Simulation summary

| Formula | Symmetry | Method | Formation energy [eV/atom] |
|---|---|---|---|
| Mg2CdZnO4 | I-42m | DFT (r2SCAN) | -2.11 |
| Fe₂PtNi₉ | Cmmm | DFT (r2SCAN) | -0.10 |